Simulation summary

BiCrSbO$_{6}$ (P4$_{2}$nm), 600 K | r2SCAN+U | lattice thermal conductivity along the a axis within a single 100 nm grain: 3.2 W/m-K | b-axis κ$_{ph}$ within one 100 nm crystallite: 3.2 W/m-K | c-axis κ$_{ph}$ within one 100 nm crystallite: 2.7 W/m-K